Computed values

Task: estimate the r2SCAN+U result for Fe7(AsO4)6 (space group P-1).
Answer: formation energy -1.56 eV/atom